Computed values

We ran r2SCAN, against HSE06's band edges on a Pd_Y center in YWN3 [C2/c, #15] and found that its donor ionization energy is 2.09 eV, its acceptor energy level EA measured from the top of the valence band is 1.81 eV and its depth of the deepest CTL from the closest band edge is 1.56 eV.

We ran a hydrogen-like model (on r2SCAN+rVV10's band mass) on an Al_i center in Mg4Se3S [R3m, #160] (remark: a hydrogen-like estimate) and found that its donor ionization energy is 0.07 eV.